r2SCAN gives Na$_{3}$YbSi$_{2}$O$_{7}$ in P6$_{3}$/m, no. 176 a ΔH$_{f}$ of -2.81 eV/atom.

r²SCAN+rVV10 predicts that La$_{2}$BiAs in P6$_{3}$/mmc, no. 194 has a real relative permittivity (n² − k²) at 633 nm of 9.2 and an ε″(633 nm) of 9.0.

r2SCAN predicts that Rb2WMoN4 in I-4 has a d$_{NN}$(W–N) of 1.88 Å, a d$_{NN}$(Mo–N) of 1.89 Å and a d$_{NN}$(Rb–N) of 3.21 Å.

r2SCAN predicts that Cr$_{2}$Co$_{3}$Ni$_{3}$ in Pmmm, no. 47 has a local magnetic moment on Cr of 2.68 μ_B.

r²SCAN+D3(BJ)-ATM gives Ba$_{2}$RuAlO$_{6}$ in Fm-3m, no. 225 (strained +4.5% in shear between [110] and [001]) (remark: not the ground state) a largest atomic spin magnetic moment of 1.681 μ_B, a total energy per atom referenced to zero strain of 10.45 meV/atom and a shear stress σ$_{s}$ of 6.083 GPa.

r2SCAN gives YTl$_{2}$BiSe$_{2}$S$_{2}$ in P2/m, no. 10 a direction-averaged optical dielectric constant of 10.15 and a static refractive index n(0) averaged over directions of 3.186.

PET-OMat-S (machine-learned potential) predicts that ScNi$_{2}$P$_{2}$ in I4/mmm, no. 139 has a lowest zone-center optical phonon frequency (negative if imaginary) of 130.0 cm^-1.

PBEsol with spin–orbit coupling predicts that Zr$_{6}$RuSb$_{2}$ in P-62m, no. 189 has a phonon energy at 50% accumulation of the 77 K electrical resistivity of 11 meV.

r²SCAN+rVV10 gives Sc4Bi3 in I-43d a DOS at E$_{F}$ of 0.33 per eV per atom.

r²SCAN+rVV10 shifted to the HSE06 gap predicts that Cs3KZn2Cl8 in P-3m1 has a direct absorption onset at α = 1 μm⁻¹ of 6.20 eV, a computed absorption threshold measured from the band-gap energy of 0.03 eV, a direct absorption onset at α = 10 μm⁻¹ of 7.02 eV, a direct absorption coefficient at 589 nm of 0.00 per μm and an ideal solar cell efficiency for a 0.5 μm thick absorber with direct absorption only of 0.0 %.

r²SCAN+U predicts that Co2Mn3Sn(PO4)6 in P1 has a Bader partial charge averaged over Co sites of 1.52 e, a Bader partial charge averaged over Mn sites of 2.04 e, a Bader partial charge averaged over Sn sites of 2.75 e, a Bader partial charge averaged over P sites of 3.90 e and a Bader partial charge averaged over O sites of -1.47 e.

LDA predicts that Si$_{6}$C$_{3}$SnGe$_{2}$ in Fmm2, no. 42 (remark: doubtful: it includes the strain energy of another functional's geometry) has a ΔE$_{mix}$ vs. Fmm2 Si$_{2}$CSn and Fmm2 Si$_{2}$CGe of -1.467 meV/atom.

HSE06 with spin–orbit coupling gives holes in InPO4·H2O in P-1 (remark: The holes are so heavy that they may hop rather than move in bands, which the calculation assumes) a thermopower S with 1e+18 carriers/cm³ at 600 K of 796 μV/K, a thermopower S with 1e+19 carriers/cm³ at 600 K of 597 μV/K, a thermopower S with 1e+20 carriers/cm³ at 600 K of 399 μV/K and a thermopower S with 1e+21 carriers/cm³ at 600 K of 202 μV/K.

r2SCAN gives ZrTa$_{4}$ in I4/m, no. 87 a B$_{0}$ of 167 GPa.

r²SCAN+U+rVV10 predicts that MnSnI4 in C2/m has a main component V$_{zz}$ of the EFG tensor at Mn of -0.66 ×10²¹ V/m², a quadrupole asymmetry parameter for manganese of 0.73, a magnitude of the Mn quadrupole coupling constant of 5.27 MHz, a highest Mn NQR frequency of 1.46 MHz, a main component V$_{zz}$ of the EFG tensor at Sn of 1.40 ×10²¹ V/m² and a quadrupole asymmetry parameter for tin of 0.58.

r²SCAN+rVV10 with HSE06 band edges predicts that Ag(001) on HfO2(110) (polar orthorhombic hafnia structure) has an n-type Schottky barrier of 2.81 eV.

r2SCAN gives KCrH$_{4}$ in P-1, no. 2 an E(VB) − E(VB−1) in the spin channel of the valence-band maximum of 0.00 eV.

HSE06 predicts that ordered Ba$_{0.5}$Ca$_{0.5}$Ag$_{2}$S$_{2}$ in C2/m, no. 12 has a computed band-gap energy of 1.72 eV.

r²SCAN+U gives Sr3Fe2TeO9 in P-3c1 a 3d-projected electron count per Fe site in the occupied bands of 5.7, an iron 3d band centre (filled states only, valence band top at zero) of -5.02 eV, a 5s-projected electron count per Te site in the occupied bands of 0.7, a tellurium 5s band centre (filled states only, valence band top at zero) of -9.61 eV, a 5p-projected electron count per Te site in the occupied bands of 1.2 and a tellurium 5p band centre (filled states only, valence band top at zero) of -5.63 eV.

r2SCAN predicts that the (102) surface of CdZnS2 in I-42d (ending in S over Cd2Zn2S2) has a γ$_{surf}$ of 0.50 J/m².

r²SCAN with spin–orbit coupling predicts that Ag$_{2}$O$_{3}$ in Fdd2, no. 43 (remark: The undoped crystal's own electrons and holes change the coefficient by 10 μV/K or more up to 10¹⁹ per cm³ at 600 K and up to 10²⁰ at 900 K, and the second set's often at heavier doping and lower temperature too. Those values, of which some even have their sign reversed, hang on the gap, and on giving electrons and holes the same relaxation time. r2SCAN usually makes a gap too narrow. HSE06 gives these bands a gap of 1.71 eV) has an intrinsic a-axis thermopower at 600 K of -499 μV/K, an intrinsic a-axis thermopower at 900 K of -379 μV/K, an intrinsic S$_{bb}$(600 K) of -366 μV/K, an intrinsic S$_{bb}$(900 K) of -278 μV/K, a Seebeck coefficient S$_{c}$ of the undoped material at 600 K of -524 μV/K and a Seebeck coefficient S$_{c}$ of the undoped material at 900 K of -378 μV/K.

HSE06 with spin–orbit coupling predicts that valence-band holes in TiSe$_{5}$ in Cmcm, no. 63 has a thermopower S with 1e+18 carriers/cm³ at room temperature of 168 μV/K, a thermopower S with 1e+19 carriers/cm³ at room temperature of 167 μV/K and a thermopower S with 1e+20 carriers/cm³ at room temperature of 37 μV/K.

r2SCAN gives NaSr$_{3}$SbO$_{6}$ in R-3c, no. 167 a G of 57 GPa and a Young's modulus of 144 GPa.

r2SCAN predicts that ZrFeC in P-62m has a 4d-projected local density of states at the Fermi level per eV per zirconium atom of 0.30, a 3d-projected local density of states at the Fermi level per eV per iron atom of 0.57 and a 2p-projected local density of states at the Fermi level per eV per carbon atom of 0.15.